Simulation summary

With r2SCAN+U shifted to the HSE06 gap, we obtain for Li4CoO4 in P-1, No. 2 a static index of refraction (electronic only) of 1.96, an optical permittivity ε_opt of 3.85, a real part of the complex refractive index at 589 nm of 2.08, an optical anisotropy Δn in the long-wavelength limit of 0.094, a birefringence value (Δn) at λ = 589 nm of 0.106 and an Abbe no. of 8.9. Calculations on cesium hexafluoroaurate in R-3m, No. 166 (+1% biaxial strain parallel to (0001), zero out-of-plane strain) with PET-MAD-S 1.6 (machine-learned potential) yield an E_strain of 0.431 meV atom⁻¹ and an average of the two in-plane principal stresses (tension taken as positive) of 0.357 GPa. Calculations on HfTiFeCo in F-43m with r2SCAN+SOC yield a spin magnetization of 0.21 T. With r2SCAN meta-GGA, we obtain for Ba2Mg15Ag2 in R-3m, No. 166 a resistivity–mean free path product along the worst axis of 26.1 ×10⁻¹⁶ Ω m². Calculations on Y3Ag4AlS8 in C2/m, No. 12 with r2SCAN meta-GGA yield a r2SCAN-calculated gap in the absence of spin-orbit effects of 1.05 eV. Calculations on conduction-band electrons in boron nitride in P63/mmc, No. 194 with HSE06+SOC yield an absolute Seebeck coefficient S(T = 300 K) at doping level N = 1e+18 cm⁻³ of -554 uV/K, an absolute Seebeck coefficient S(T = 300 K) at doping level N = 1e+19 cm⁻³ of -357 uV/K, an absolute Seebeck coefficient S(T = 300 K) at doping level N = 1e+20 cm⁻³ of -171 uV/K and an absolute Seebeck coefficient S(T = 300 K) at doping level N = 1e+21 cm⁻³ of -49 uV/K. Calculations on La4GeTe3 in I4/mmm, No. 139 with r2SCAN+rVV10 (remark: metallic, and in good metals electrons carry most of the heat) yield a K/μ of 1.85, a longitudinal wave velocity of 4.04 km s⁻¹, a transverse elastic wave velocity vt of 2.26 km s⁻¹, a Debye velocity of 2.52 km s⁻¹, a Debye characteristic temperature of 233 K and a minimum lattice thermal conductivity of 0.46 W m-1 K-1. With r2SCAN meta-GGA, we obtain for Ca8AgIn2 in C2/m, No. 12 a number of 4d electrons per silver atom in filled states of 9.9, an Ag 4d-band center vs. EF (occupied states) of -4.78 eV, a number of 5s electrons per indium atom in filled states of 1.7, an In 5s-band center vs. EF (occupied states) of -5.19 eV, a number of 5p electrons per indium atom in filled states of 3.9 and an In 5p-band center vs. EF (occupied states) of -1.11 eV. Calculations on MgAg2SiSe4 in I-42m, No. 121 with PET-OMat-S (machine-learned potential) yield an atomic volume of 25.8 Å3/atom. Calculations on interstitial H in Nb3N in Pnma with r2SCAN meta-GGA yield a H binding energy (one added atom) of 0.31 eV, a volume change on inserting one H atom of 2.1 Å^3 and a net cell magnetic moment change ΔM for one added H atom of 0.00 μ_B. Calculations on Mo6Co5Si7 in Ama2, No. 40 with r2SCAN meta-GGA yield a formation energy of -0.41 eV/atom. With r2SCAN+rVV10, we obtain for Cs2NpPu2Se6 in C2/m, No. 12 an average electron effective mass of 7.70 m0. With r2SCAN meta-GGA, we obtain for Ba6PtAg in Amm2 an average DOS within approximately ±0.2 eV of the Fermi level of 1.033 states/eV per atom. With r2SCAN+D3(BJ)-ATM, we obtain for La3BiO3 in C2/m, No. 12 a formation energy of -3.05 eV/atom. With r2SCAN with HSE06 band edges, we obtain for a PtZn/β-Ga2O3 (001) stack (remark: this method failed its lab check) an n-type Schottky barrier of 1.31 eV and a p-type Schottky barrier of 2.88 eV. With r2SCAN meta-GGA, we obtain for ZrTiMoRh in P4mm, No. 99 an absorption cross section per particle volume (C_abs/V) for a small sphere immersed in water, 400 to 700 nm of 12 μm²/μm³ and an absorption cross section per particle volume (C_abs/V) for a small sphere immersed in water, 700 to 1350 nm of 3.9 μm²/μm³. Calculations on Ca2ZnBiAs in P21/m, No. 11 with r2SCAN+rVV10 yield a √⟨u²⟩ per Cartesian component for Ca at 0 K of 0.058 Å, a √⟨u²⟩ per Cartesian component for Zn at 0 K of 0.052 Å, a √⟨u²⟩ per Cartesian component for Bi at 0 K of 0.038 Å and a √⟨u²⟩ per Cartesian component for As at 0 K of 0.045 Å. Calculations on Zr2CoBi in P21/m, No. 11 with r2SCAN meta-GGA yield an asymptotic Curie temperature of -238 K. With HSE06 hybrid DFT, we obtain for TlHoTe2 in R-3m, No. 166 a κph at 300 K along the most thermally conductive direction, from the BTE at the HSE06 level of 0.90 W m-1 K-1. Calculations on Zr2TiAu in Ama2, No. 40 with r2SCAN meta-GGA (remark: metallic, and in good metals electrons carry most of the heat) yield a K/μ of 2.13, a longitudinal wave velocity of 4.75 km s⁻¹, a transverse elastic wave velocity vt of 2.55 km s⁻¹, a Debye velocity of 2.85 km s⁻¹, a Debye characteristic temperature of 315 K and a minimum lattice thermal conductivity of 0.76 W m-1 K-1. With r2SCAN with HSE06 band edges, we obtain for Mn on Cu's site in SrLuCuS3 in Cmcm (remark: further charges may be stable) a trap level Et − Ev (+/0) of 2.15 eV and a trap depth Ec − Et (+/0) of 0.12 eV. Calculations on La5Al4 in C2/m with r2SCAN meta-GGA yield a CIELAB lightness of 82, a color coordinate a* of 0.00, a yellowness (b*) of 0.00 and a colour coordinate C* (CIELAB) of 0.00. With r2SCAN meta-GGA, we obtain for Co3NiSi8 in Pm-3m, No. 221 an interband part of Im ε(ω) at a photon energy of 0.5 eV of 36, an interband part of Im ε(ω) at a photon energy of 0.75 eV of 19, an interband part of Im ε(ω) at a photon energy of 1 eV of 6.7, an interband part of Im ε(ω) at a photon energy of 1.25 eV of 3.6, an interband part of Im ε(ω) at a photon energy of 1.5 eV of 3.2 and an interband part of Im ε(ω) at a photon energy of 2 eV of 4.6. With optB86b-vdW, we obtain for a neutral Pd-on-In antisite (8-fold site) in MgPd4In3 in I4/mmm (32-atom cell) an average DOS within approximately ±0.4 eV of the Fermi level of 0.375 states/eV per atom.